When ordered SrCd1.5Zn0.5Ga2 (P-4m2) is calculated with PBEsol, the lowest zone-centre optic mode frequency (negative when imaginary) is 32.47 cm-1.
When B2AsN (P-4m2) (+1.5% (001) biaxial strain) is calculated with SG4, the lowest zone-centre optic mode frequency (negative when imaginary) is 296.4 cm-1.